DFT results

Compound, Symmetry, Method, Refractive index in the long-wavelength limit, High-frequency dielectric constant ε∞, Real refractive index (589 nm), Static electronic birefringence, Birefringence at a wavelength of 589 nm, Abbe number
LaCuTa2O7Cl, P4/mmm, r2SCAN shifted to the HSE06 gap, 2.07, 4.30, 2.17, 0.008, 0.061, 11